Simulation summary

compound	symmetry	system	method	remark	result
LiInRh4O8	F-43m	-	r2SCAN	-	wavenumber ν̃ of the most intense IR line 510 cm^-1; band strength A of the most intense IR absorption 4274 km/mol; total IR intensity 7266 km/mol; highest longitudinal-optic (LO) polar mode frequency 630 cm^-1
SrAu2Cu	R-3m	Ni substituting for Cu, 1 in 8	r²SCAN+rVV10	-	near-Fermi-level density of states (DOS, window half-width ≈ 0.4 eV) 0.331 states/eV per atom
rhombohedral SrBi₃Fe₃TiO₁₂	R3	-	HSE06	-	ε_inf 5.84; refractive index (RI) 2.42; optical birefringence 0.128; optical reflectivity at photon energies below Eg 0.172; electronic part of the polarisability (αel) 36.6 Å³ per formula unit
Im-3m Li(110) on Im-3m Mo(111), fit 3	-	-	r²SCAN+rVV10	-	ideal work of separation 2.27 J m-2; shortest interatomic distance across the interface 2.71 Å; Φ(Li) − Φ(Mo) -0.769 eV
tetragonal Ca₅Au₄Bi	P4/mmm	-	r2SCAN	-	real part of the dielectric function at 633 nm -6.3; imaginary part of the dielectric constant at a wavelength of 633 nm 7.0
triclinic C₁₂H₁₂CoN₁₀O₁₀S₂	P1̄	-	r²SCAN+rVV10	-	B/G 2.29; longitudinal sound velocity 3.84 km s⁻¹; S-wave velocity VS 2.02 km s⁻¹; average sound velocity 2.26 km s⁻¹; θD 306 K; glass limit of κ_lat 0.91 W/m·K
ScGeBiTe₄	-	two-dimensional (2D) nanosheet	HSE06	-	theoretical minimum direct band gap 1.276 eV; hole effective mass (harmonic mean over directions) 0.392 m₀
triclinic C₆H₅O₇PSSn₂	P1̄	-	r²SCAN+rVV10	-	energy above the ground-state hull 237 meV atom⁻¹; cohesive energy of the solid 5.00 eV/atom; density ρ 2.97 g cm⁻³; formation enthalpy with spin-orbit coupling -0.844 eV/atom
monoclinic TlNbOI₄	C2	-	HSE06	-	theoretical Eg (direct) 1.26 eV; theoretical Eg^SOC 0.78 eV; theoretical minimum vertical band gap in the presence of SOC 1.08 eV
spinel CoCr2O4	Fd-3m	temperature: 300, mass of: Cr, mass: 69.7	Boltzmann equation in r²SCAN+U, with Cr's mass set to 69.7	-	mean fractional linewidth ⟨Γ/ω⟩ at T = 300 K from the phonon BTE (r2SCAN+U, one element assigned a different mass) 0.45 %; fraction of κL due to wave-like tunneling at 300 K from the r2SCAN+U Boltzmann transport equation with one element's atomic mass altered 1.01 %; four-phonon scattering fraction for heat-carrying phonons at 300 K (BTE, r2SCAN+U, one element's mass changed) 3.1 %; phonon mean free path at 50% cumulative lattice thermal conductivity at 300 K (BTE, r2SCAN+U, one element's mass changed) 238.0 nm
MnGeTe4	C2/m	-	r2SCAN	-	magnetization M 0.4 Bohr magnetons per atom
monoclinic Fr₂Tl₃Cl₅	C2/m	-	r²SCAN+rVV10	-	energy above the ground-state hull 52 meV atom⁻¹; density ρ 5.58 g cm⁻³; formation enthalpy with spin-orbit coupling -1.531 eV/atom
monoclinic Sr₂Zn₂As₃	C2/m	-	r2SCAN	-	elastic stiffness constant C46 -3.1 GPa
tetragonal NiCuZn	I4mm	-	r2SCAN	-	Im ε_inter at ħω = 0.5 eV 43; Im ε_inter at ħω = 0.75 eV 34; Im ε_inter at ħω = 1 eV 34; Im ε_inter at ħω = 1.25 eV 26; Im ε_inter at ħω = 1.5 eV 19; Im ε_inter at ħω = 2 eV 15
MnRu on amorphous ZrO2	-	-	r²SCAN with HSE06 band edges	a learned potential made the glass; doubtful	φBp 3.50 eV
stumpflite (PtSb)	-	-	r²SCAN+rVV10	-	shear modulus μ 36 GPa; modulus of elasticity 99 GPa